YTiP2 [#166] | HSE06 | unit cell volume (hexagonal axes): 221.4 Å³ | number of formula units Z: 3
YNb(PO4)2(SO4) [Cc] | r²SCAN | cell volume: 1053 Å³ | number of formula units Z: 4 | volume per atom: 15.48 Å³
La3Rh2Ga3 [#189] | HSEsol | cell volume (Z = 1): 179.7 Å³ | volume per atom: 22.46 Å³
SrCd5Bi4 [#164] | r²SCAN | cell volume V (Z = 1): 310.5 Å³ | volume per atom: 31.05 Å³
Ga7As3PSb3 [#1] | PET-OMAD-S (machine-learned potential) | unit cell volume (Z = 1): 343.8 Å³ | volume per atom: 24.56 Å³
SrSc2O2 [#65] | r²SCAN | unit cell volume (90 atoms): 1830 Å³
ZnHfF6 [#163] | PBEsol | cell volume (Z = 2): 223.1 Å³
MgZn3O4 [#8] | LDA | cell volume: 185.3 Å³ | number of formula units Z: 2 | volume per atom: 11.58 Å³
LiAgSbNi3O8 [#160] | PET-OMat-S (machine-learned potential) | unit-cell volume (hexagonal axes, Z = 3): 481.5 Å³
SrAg5In [#119] | SevenNet-0 (machine-learned potential) | cell volume (14 atoms): 307.3 Å³ | volume per atom: 21.95 Å³
rubidium tetrachloromanganate(II) (Rb2MnCl4) [#139] | r²SCAN+U+rVV10 | volume of the unit cell: 404.9 Å³ | number of formula units Z: 2
HfTa2MoRe4 [#139] | r²SCAN | unit cell volume: 259.0 Å³ | number of atoms in the cell: 16
Hf2FeAl3 [#166] | r²SCAN | unit-cell volume (hexagonal axes, 18 atoms): 296.3 Å³
SrAg5 [#216] | r²SCAN+D3(BJ)+SOC | unit-cell volume: 487.5 Å³ | number of formula units Z: 4 | volume per atom: 20.31 Å³
TiSi2 [I4/mmm] | PBEsol | cell volume: 83.55 Å³ | number of formula units Z: 2 | volume per atom: 13.92 Å³
W2NiIr [#25] | r²SCAN | cell volume V: 56.36 Å³ | number of atoms in the cell: 4
Zr7Pd16Ga8Sb [#225] | PBEsol | cell volume V (128 atoms): 2083 Å³ | volume per atom: 16.27 Å³
Mg2Nb2S7 [C2/m] | HSE06 | volume of the conventional unit cell: 546.2 Å³ | number of atoms in the cell: 22
NiSiN2 [#33] | r²SCAN | unit cell volume: 160.3 Å³ | number of formula units Z: 4
C2H4O2SeS [Pc] | r²SCAN+D4 | cell volume (Z = 2): 231.4 Å³
CuAlTe2 [Pm] | r²SCAN+rVV10 | unit cell volume: 105.4 Å³ | number of formula units Z: 1
Mg2Ga5 [#139] | r²SCAN | unit cell volume: 518.8 Å³ | number of atoms in the cell: 28
BaCaRu2O6 [#121] | r²SCAN | unit cell volume: 245.6 Å³ | number of formula units Z: 2
Lu6PdIn2 [#189] | PET-OMat-S (machine-learned potential) | conventional cell volume (Z = 1): 235.4 Å³
CuAu-ordered Ga2AsSb [#115] | MACE-MPA-0 (machine-learned potential) | unit cell volume: 106.9 Å³ | number of formula units Z: 1
Bi2AsSe [#166] | r²SCAN+rVV10 | conventional cell volume (hexagonal axes, 12 atoms): 325.6 Å³ | volume per atom: 27.13 Å³
SnMoN2 [#39] | r²SCAN+rVV10 | unit-cell volume (Z = 8): 458.6 Å³
RbSbO2 [#15] | MS0 | cell volume: 347.7 Å³ | number of atoms in the cell: 16 | volume per atom: 21.73 Å³
LiCrTc2O6 [#146] | r²SCAN | volume of the conventional unit cell (hexagonal axes): 308.1 Å³ | number of formula units Z: 3
WMo4 [#12] | r²SCAN | cell volume V: 157.0 Å³ | number of formula units Z: 2
PtAgIr6 [#123] | HSE12s | unit cell volume: 114.8 Å³ | number of atoms in the cell: 8
TaGe2 [Fddd] | r²SCAN+SOC | volume of the conventional unit cell (24 atoms): 388.6 Å³ | volume per atom: 16.19 Å³